Simulation summary

formula, space group, method, highest polar longitudinal frequency [cm-1]
orthorhombic Ba3MgGeN4, Pnna, r2SCAN, 633